| compound | space group | functional | one-dimensional √⟨u²⟩ for Ag at 0 K [pm] | one-dimensional √⟨u²⟩ for Ag at room temperature [pm] |
|---|---|---|---|---|
| Cu2AgPS4 | Pmn21 | DFT (r2SCAN) | 5.3 | 15.5 |